PtP2S6 (space group C2), S vacancy, Wyckoff 4c, x = 0.24, y = 0.84, z = 0.24 | HSE06 hybrid DFT (remark: further charges may be stable) | (0/+) defect level above the top of the valence band 0.23 eV | (0/+) defect level below the bottom of the conduction band 1.68 eV | (-/0) defect level above the top of the valence band 1.11 eV | (-/0) defect level below the bottom of the conduction band 0.80 eV
V2Ni6Rh (space group C2/m) | r2SCAN meta-GGA | reflectance at 450 nm 71 % | reflectance at 550 nm 71 % | reflectance at 633 nm 69 % | reflectance at 650 nm 69 %